DFT results

According to r2SCAN meta-GGA, AlBeRe3Si4 [Cm] has a net magnetization of 0.0 μB per atom.